Simulation summary

Compound, Space group, Functional, Remark, Result
Ag₃NbSe₂Te₂, "Cmm2, No. 35", GGA-PBEsol, -, hole mass (harmonic mean over directions) 0.445 m_e; shear modulus (Hill average) 12.57 GPa; Young's modulus (Hill average) 32.38 GPa; Poisson's ratio (Hill average) 0.288; longitudinal speed of sound in a polycrystal 2.688 km/s
KLi₂F₃, "Immm, No. 71", r²SCAN, doubtful, hole mass (harmonic mean over directions) 2.409 m_e
KRbSnCl₆, "P3m1, No. 156", r²SCAN, doubtful, hole mass (harmonic mean over directions) 1.707 m_e
ordered Ba₁.₅Sr₀.₅ZnPSb, "Pm, No. 6", r2SCAN+SOC, -, hole mass (harmonic mean over directions) 0.226 m_e
RbK₂TlI₄, "P2/m, No. 10", AK13, doubtful, hole mass (harmonic mean over directions) 2.716 m_e
GaBN2, P-4m2, optB88-vdW, -, hole mass (harmonic mean over directions) 0.548 m_e; shear modulus (Hill average) 171.2 GPa; Young's modulus (Hill average) 415.3 GPa; elastic constant C11 495.8 GPa; elastic constant C12 51.30 GPa
gallium sesquisulfide (Ga₂S₃), "I4₁md, No. 109", r²SCAN, -, hole mass (harmonic mean over directions) 0.680 m_e
Sc4SiO8, C2/m, GGA-PBEsol, -, hole mass (harmonic mean over directions) 1.895 m_e